DFT results

r2SCAN meta-GGA predicts that Fr₃La(PO₄)₂ [P3̄m1] has a 5d-projected electron count per La site in the occupied bands of 1.2, a centroid of the occupied La 5d PDOS (E_VBM = 0) of -3.48 eV, a 4f-projected electron count per La site in the occupied bands of 0.2, a centroid of the occupied La 4f PDOS (E_VBM = 0) of -2.18 eV, a 3p-projected electron count per P site in the occupied bands of 1.1 and a centroid of the occupied P 3p PDOS (E_VBM = 0) of -4.50 eV.
HSE06 + SOC predicts that GaAs/GaAs₀.₅₆₂₅P₀.₄₃₇₅, strained to GaAs (110) has a band offset CBM(GaAs₀.₅₆₂₅P₀.₄₃₇₅) − CBM(GaAs) of 0.141 eV, a band offset VBM(GaAs) − VBM(GaAs₀.₅₆₂₅P₀.₄₃₇₅) of 0.146 eV, a calculated E_g(GaAs) of 1.304 eV and a calculated E_g(GaAs₀.₅₆₂₅P₀.₄₃₇₅) of 1.591 eV.
r²SCAN with HSE06 band edges predicts that Mg-site Li (Li_Mg) in MgSc₂S₄ thiospinel (optimal growth conditions for forming the defect) has an E_form (E_F at midgap) of 0.22 eV.
r²SCAN with HSE06 band edges gives a N monovacancy (V_N) in zinc-blende GaN [F4̄3m] (optimal growth conditions for forming the defect) a defect formation energy at the valence band maximum (q = +3) of -0.44 eV, a defect formation energy at the valence band maximum (q = +2) of -0.31 eV, a defect formation energy at the valence band maximum (q = +1) of -0.01 eV, a defect formation energy at the valence band maximum (q = 0) of 2.81 eV and a defect formation energy at the valence band maximum (q = -1) of 6.03 eV.